DFT results

LAK run on Pb2MnO4 [P-421c, No. 114] (remark: in its own antiferromagnetic order) finished: net magnetic moment μ = 0.00 μB/atom
TASK run on Ca4MnHgO6 [C2/m] finished: net magnetic moment μ = 0.42 μB/atom